Computed values

We ran r2SCAN on strontium gadolinium iron carbide (SrGdFe4C4) (P4/mmm, #123) and found that its Sr-4d N(EF) per eV per Sr atom is 0.22, its Gd-5d N(EF) per eV per Gd atom is 0.35, its Gd-4f N(EF) per eV per Gd atom is 0.078, its Fe-3d N(EF) per eV per Fe atom is 0.74 and its C-2p N(EF) per eV per C atom is 0.15.
When Cs4H2IBr (P2/m, #10) is calculated with r²SCAN+rVV10, the hole eff. mass (b direction) is 8.0 m₀, the hole effective mass mh* at 18° from [001] is 16 m₀ and the m* of holes at 18° from the normal to (100) is 24 m₀.
When lanthanum ruthenium titanium oxide (La2RuTiO6) (P4/mmm, #123) is calculated with r2SCAN, the electronic density of states near the Fermi level (within about 0.2 eV) is 0.258 states/eV per atom.
When Al3BN4 (Cm) is calculated with HSE06, the high-frequency dielectric constant is 4.38, the refractive index (RI) is 2.09, the birefringence is 0.032, the reflectivity below the band gap is 0.125 and the electronic polarizability αe is 9.39 Å³ per formula unit.
We ran r²SCAN+rVV10 on Ti2TeS6 (C2/m, #12) and found that its hole effective mass mh* at 23° from the (001) normal is 0.43 m₀, its hole eff. mass (b direction) is 0.57 m₀ and its mh* along [10−1] is 2.5 m₀.
When LiScSi2O6 (C2/c, #15) is calculated with HSE06, the high-frequency dielectric constant is 2.87, the refractive index (RI) is 1.69, the birefringence is 0.011, the reflectivity below the band gap is 0.066 and the electronic polarizability αe is 10.1 Å³ per formula unit. As measured, it has a refractive index of 1.702 (spodumene type, at 589 nm, least principal value).
When lithium thulium indium chloride (LiTmIn2Cl6) (P2_1/c, #14) is calculated with HSE06 (remark: 4f levels left out), the calculated E_gap is 4.26 eV.
We ran r²SCAN+rVV10 shifted to the HSE06 gap on PtS2 (R-3m) and found that its calculated absorption onset energy minus bandgap is 0.26 eV, its direct optical absorption onset E_onset at 10 μm⁻¹ is 2.36 eV, its absorption coefficient at 589 nm from direct transitions is 3.3 per μm and its theoretical maximum power conversion efficiency of a 0.5 μm thick solar cell from direct absorption is 18.7 %.
When Ba3InO (Pm-3m) is calculated with r2SCAN, the bulk modulus B0 is 34 GPa.
We ran mBEEF on LaPtPO (P4/nmm, #129) and found that its electronic density of states near the Fermi level (within about 0.2 eV) is 0.321 states/eV per atom.
When a random alloy of MgTe0.111Se0.889 (F-43m) is calculated with HSE06, the calculated E_gap is 3.22 eV.
When a vacant oxygen site in lithium palladium oxide (Li2PdO2) (Immm, #71) is calculated with r²SCAN with HSE06 band edges (remark: further charges may be stable), the acceptor level (0/-) above Ev is 2.45 eV and the acceptor level (0/-) below Ec is 0.75 eV.